Computed values

- C44H24N4 [P-1]: r2SCAN + SOC E<sub>g</sub> (r2SCAN+SOC) 0.31 eV
- CuHg2AlS4 [I-4]: r2SCAN + SOC E<sub>g</sub> (r2SCAN+SOC) 0.47 eV
- Ga<sub>3</sub>AsTe<sub>3</sub> [Pmn2<sub>1</sub>]: r2SCAN + SOC E<sub>g</sub> (r2SCAN+SOC) 0.35 eV
- TiNF [P4/nmm]: r2SCAN + SOC E<sub>g</sub> (r2SCAN+SOC) 0.80 eV